First-principles data

[r²SCAN+rVV10] BaMgAgBi2 in I-4m2: average partial charge on barium by Bader partitioning = 1.30 e, average partial charge on magnesium by Bader partitioning = 1.52 e, average partial charge on silver by Bader partitioning = -0.39 e, average partial charge on bismuth by Bader partitioning = -1.22 e